Calculated properties

| Crystal | Symmetry | Functional | Remark | Magnetic moment per formula unit [μB] |
|---|---|---|---|---|
| AgCuGa2Te2Se2 | C2, no. 5 | r2SCAN+rVV10 | - | 0.00 |
| CdSb4Te7 | P-3m1, no. 164 | vdW-DF3-opt2 | - | 0.00 |
| Nd2TeS2 | P-3m1 | r²SCAN | 4f moments left out | 0.00 |
| CaPtOF2 | Pmm2, no. 25 | r²SCAN | the magnetic order is undecided | 0.12 |
| CsRb4AgAu4 intermetallic | P4/mmm, no. 123 | r²SCAN | - | 0.00 |
| L12 Mn3Ir | Pm-3m | rev-vdW-DF2 | - | 1.3 |
| Na4InGa3Bi2Sb14 | Pm | r2SCAN+rVV10 | - | 0.00 |
| Lu2IrSiTe | R3m, no. 160 | r²SCAN | - | 0.00 |
| lithium cadmium vanadium fluoride (LiCdVF6) | P-31c, no. 163 | r²SCAN | - | 2.01 |
| SrCrSi2O7 | Cmcm, no. 63 | r²SCAN | - | 0.00 |
| lithium strontium arsenide (LiSrAs) | Pnma, no. 62 | HSE06 | - | 0.00 |
| Ti4NbCo intermetallic | P4/mmm, no. 123 | PBEsol | - | 0.18 |
| Ni2ZnGe | Fm-3m | r²SCAN | - | 0.00 |
| hafnium titanium tantalum oxide (Hf2TiTaO8) | C2/m, no. 12 | vdW-DF2 | another spin order may be lower | 1.00 |
| Na2SrAgH5 | I4/mcm | r²SCAN | - | 0.00 |
| MgHf2N3 | Pnma | r²SCAN | - | 0.00 |
| sodium aluminum germanide (NaAl6Ge) | Cmcm, no. 63 | r2SCAN+rVV10 | - | 0.00 |
| BaPu(AsO4)2 | C2/m, no. 12 | r²SCAN | - | 4.00 |
| lanthanum palladium phosphide (La2Pd12P7) | P-6, no. 174 | r2SCAN+rVV10 | - | 0.00 |
| Mg4TeSe2S | Pmn21 | r²SCAN | - | 0.00 |
| NbFePt2 intermetallic | P4/mmm, no. 123 | r²SCAN | - | 0.00 |
| Gd2CoZnAs2O2 | P-4m2, no. 115 | r²SCAN | - | 0.00 |
| FePt3Cu2 intermetallic | P4/mmm, no. 123 | LDA | another spin order may be lower | 3.89 |
| Bi3O3S | R-3, no. 148 | r²SCAN | - | 0.00 |
| yttrium niobium carbide (Y2NbC2) | P-3m1, no. 164 | vdW-DF3-opt2 | - | 0.00 |
| titanium vanadium silicide (TiV2Si6) | C222, no. 21 | r²SCAN | - | 0.00 |
| columbite-(Mn) (manganese(II) niobate) | - | r2SCAN+U | in its own antiferromagnetic order | 0.00 |
| Cs2NaCrI6 | P-3m1 | r2SCAN+U+rVV10 | - | 0.00 |
| Si3OCl4 | P21/m | r2SCAN+D4 | - | 0.00 |
| Ce2Cl5F2 | Cmmm, no. 65 | r2SCAN+U | the magnetic order is undecided | 1.00 |
| BeZnSn2As4 | I-4 | r2SCAN+rVV10 | - | 0.00 |
| Mg2ZrCrN4 | P2/m | rVV10 | another spin order may be lower | 2.0 |